* Zr3Cu4Zn2 (space group P-3m1, trigonal): r2SCAN meta-GGA calculated band gap 0.00 eV
* CoAs2O6 (space group P-31m, trigonal): GW (G0W0 from r2SCAN) calculated band gap 3.92 eV
* V2Os6C (space group P-3m1, trigonal): HSE06 hybrid DFT calculated band gap 0.00 eV
* ordered Sn0.25Si0.75 (space group P-4m2, tetragonal): HSE06 hybrid DFT calculated band gap 0.77 eV